{"formula": "tetragonal NaAlO2", "sg": "I-42d", "xc": "DFT-HSE06", "calculated band gap [eV]": 5.89}
{"formula": "cubic ZnO", "sg": "F-43m", "case": "biaxial ε∥ = +1.5%, (001) plane", "experimental value": "unstrained ZnO (zinc blende, F-43m): band gap 3.27 eV", "xc": "r²SCAN+rVV10", "calculated band gap [eV]": 1.01}